Simulation summary

[hybrid DFT (HSE06)] Mn3GeSeS3 (space group R3m): calculated least direct gap = 0.53 eV
[hybrid DFT (HSE06)] LiBaI3 (space group Pm-3m): calculated least direct gap = 3.67 eV
[hybrid DFT (HSE06)] NaBaCeSbO6 (space group F-43m): calculated least direct gap = 3.99 eV
[hybrid DFT (HSE06)] Cs2KCoF6 (space group Fm-3m): calculated least direct gap = 5.42 eV
[hybrid DFT (HSE06)] Li3MgCuN2 (space group Imma): calculated least direct gap = 2.12 eV, density = 2.90 g/cm³, energy above competing phases = 103 meV/atom
[hybrid DFT (HSE06)] NaPrTiO4 (space group Pmc21) (remark: 4f levels left out): calculated least direct gap = 4.31 eV
[hybrid DFT (HSE06)] Rb2LiNbO4 (space group Cmc21): calculated least direct gap = 5.55 eV
[DFT (r2SCAN)] Li3B4N5 (space group Cm): calculated least direct gap = 1.20 eV
[r2SCAN+rVV10] InSiHS (space group Pmn21): calculated least direct gap = 1.03 eV
[hybrid DFT (HSE06)] ordered LiBr0.5Cl0.5 (space group R-3m): calculated least direct gap = 6.36 eV
[DFT-PBE] BaZrF6 (space group Fm-3m): calculated least direct gap = 7.01 eV
[hybrid DFT (HSE06)] Mg2H3(BH4) (space group R-3m): calculated least direct gap = 5.42 eV
[hybrid DFT (HSE06)] RbDySe4 (space group P4/nbm) (remark: 4f levels left out): calculated least direct gap = 2.07 eV
[hybrid DFT (HSE06)] LuTaO4 (space group P21): calculated least direct gap = 4.95 eV
[HSEsol] NaAcS2 (space group P63/mmc): calculated least direct gap = 3.40 eV, density = 4.74 g/cm³, energy above competing phases = 40 meV/atom
[hybrid DFT (HSE06)] Mg2IrH3 (space group Cmc21): calculated least direct gap = 1.74 eV
[hybrid DFT (HSE06)] RbTlBr2 (space group R-3m): calculated least direct gap = 4.17 eV
[r2SCAN+rVV10] Tl2NiF4 (space group I4/mmm): calculated least direct gap = 2.88 eV
[hybrid DFT (HSE06)] diopside (CaMgSi2O6) (space group C2/c): calculated least direct gap = 7.01 eV
[DFT-PBE] LiAlS2 (space group Pna21): calculated least direct gap = 4.12 eV
[DFT (r2SCAN)] Li3ScS3 (space group P63mc): calculated least direct gap = 2.43 eV
[hybrid DFT (HSE06)] Ge2TeI2 (space group P-3m1): calculated least direct gap = 1.64 eV
[DFT-PBE] La2MgMnO6 (space group P21/c): calculated least direct gap = 2.04 eV
[HSEsol] CuGaI4 (space group I-4): calculated least direct gap = 3.09 eV, calculated band gap with spin-orbit coupling = 2.70 eV, density = 4.89 g/cm³, energy above competing phases = -33 meV/atom
[hybrid DFT (HSE06)] SmErCl6 (space group P-6) (remark: 4f levels left out): calculated least direct gap = 5.32 eV
[hybrid DFT (HSE06)] InAl(BO3)2 (space group R-3): calculated least direct gap = 6.06 eV
[hybrid DFT (HSE06)] RbMoOCl5 (space group Imm2): calculated least direct gap = 1.40 eV
[HSE06+D3] CaSnI4 (space group Pmm2): calculated least direct gap = 1.92 eV, calculated band gap with spin-orbit coupling = 1.64 eV, density = 4.70 g/cm³, energy above competing phases = 61 meV/atom
[r2SCAN+U] LiMnFe4O8 (space group C2/m): calculated least direct gap = 1.53 eV
[hybrid DFT (HSE06)] Au3AsSe3 (space group R3c): calculated least direct gap = 1.87 eV, calculated band gap with spin-orbit coupling = 1.52 eV
[hybrid DFT (HSE06)] AgGaS2 (space group P-4m2): calculated least direct gap = 1.78 eV, density = 4.62 g/cm³, energy above competing phases = 31 meV/atom [lab value: AgGaS2 (I-42d): band gap 2.75 eV (298 K); AgGaS2 (chalcopyrite, I-42d): density 4.72 g/cm³ (X-ray)]
[r2SCAN+U+rVV10] Mn(HCO3)2 (space group C2/c): calculated least direct gap = 5.17 eV